{"formula": "PuKCl6", "sg": "No. 12", "xc": "HSE06", "computed smallest valence-to-conduction band separation at the same k-point [eV]": 1.80}
{"formula": "SnAg2CaSe4", "sg": "No. 23", "xc": "r2SCAN+rVV10", "energy separation ΔE to the next valence band [eV]": 1.64}
{"formula": "In2Ca3O6", "sg": "No. 139", "case": "at a pressure of 3 GPa", "xc": "HSE06+BSE", "optical reflectance for 589 nm light [%]": 12.52, "index of refraction at 589 nm": 2.095}
{"formula": "PtV2HfS8", "sg": "No. 12", "case": "in the HfSn2PtS8 lattice", "xc": "vdW-DF-cx", "total magnetic moment per atom [μB per atom]": 0.17}
{"formula": "ZrS3", "sg": "No. 11", "case": "Zr vacancy defect (Vac_Zr)", "xc": "HSE06", "remark": "further charges may be stable", "(1+/0) thermodynamic transition level above the valence band edge [eV]": 0.22, "(1+/0) thermodynamic transition level below the conduction band edge [eV]": 1.76, "(0/1−) thermodynamic transition level above the valence band edge [eV]": 1.15, "(0/1−) thermodynamic transition level below the conduction band edge [eV]": 0.83}
{"formula": "TaFeB", "sg": "Pnma", "xc": "r2SCAN", "modulus of rigidity (G) [GPa]": 187, "tensile modulus [GPa]": 455}
{"formula": "PdAu2Zn4", "sg": "Cmmm", "xc": "r2SCAN", "second-order elastic constant C44 [GPa]": 22.8, "second-order elastic constant C55 [GPa]": 44.6, "second-order elastic constant C66 [GPa]": 55.5}
{"formula": "AgLaSrSe2S", "sg": "No. 63", "case": "H interstitial (H_i)", "xc": "r2SCAN+rVV10 with HSE06 band edges", "luminescence band width at 300 K for capture of an electron by the defect with charge 0 [eV]": 0.44}